DFT results

formula & symmetry & system & functional & remark & net magnetic moment μ [μB/atom] \\
\hline
Y-Fe-Ni compound Y₂FeNi₉ & Cmmm & - & r2SCAN meta-GGA & - & 0.5 \\
rutile vanadium dioxide & P4₂/mnm & (110) slab, 12.8 Å thick film & DFT-LDA & - & 0.3 \\
Ba-Ca-Ga compound BaCa₂Ga & Cmcm & - & r2SCAN meta-GGA & - & 0.2 \\
K₂Fe(PO₄)₂ & P3̄ & - & r²SCAN+U & - & 0.0 \\
MgMn₅O₈ (magnesium manganese oxide) & I4̄m2 & - & r²SCAN+U & - & 0.4 \\
ScWO₄ (scandium tungsten oxide) & P2/c & - & r²SCAN+U & - & 0.0 \\
V₃Co₂SiN & Fd3̄m & - & r2SCAN meta-GGA & - & 0.4 \\
Nb-Fe-Pd compound Nb₂FePd₉ & P4/mmm & - & r2SCAN meta-GGA & - & 0.0 \\
Mg₂SnS₄ (magnesium tin sulfide) & I4̄ & - & r²SCAN+rVV10 & - & 0.0 \\
Mn-Pt-Cu compound MnPtCu₂ & P4/mmm & pressurized to 5 GPa & r2SCAN meta-GGA & - & 1.2 \\
IrF₄ (iridium tetrafluoride) & Fdd2 & - & r2SCAN meta-GGA & - & 0.2 \\
ZrNi2Al4Si & I4/mmm & - & r²SCAN+rVV10 & - & 0.0 \\
Heusler Ru2MnGa & Fm-3m & - & BLYP & in its own antiferromagnetic order & 0.0 \\
Ca₃Fe₂O₄Cl₂ & I4/mmm & - & HSE06 hybrid DFT & - & 0.7 \\
CeSiC₂ & I4̄2d & - & HSE06 hybrid DFT & - & 0.0 \\
Ba2CoPdN & P4/mmm & - & r2SCAN meta-GGA & - & 0.0 \\
Ca₃Ni₂O₇ (calcium nickel oxide) & Cmc2₁ & - & r²SCAN+U & the magnetic order is undecided & 0.0 \\
Mn₂Fe₃Ge (manganese iron germanide) & I4₁/amd & - & r2SCAN meta-GGA & - & 2.4 \\
KPbVBr₆ (potassium lead vanadium bromide) & P3̄1c & - & r²SCAN+U+rVV10 & - & 0.2 \\
Sr₁₅Cu₈CdO₂₄ (strontium copper cadmium oxide) & C2 & - & HSE06 hybrid DFT & the magnetic order is undecided & 0.0 \\
MgHfO₃ (magnesium hafnate) & R3c & - & r2SCAN meta-GGA & - & 0.0 \\
V₂CSb & R3̄m & - & r2SCAN meta-GGA & - & 0.0 \\
Sc₂MnCo₅B₂ (scandium manganese cobalt boride) & P4/mbm & - & r2SCAN meta-GGA & - & 0.0 \\
WFe₇Al₁₂Si₁₀ (tungsten iron aluminum silicide) & R3 & - & r2SCAN meta-GGA & - & 0.2 \\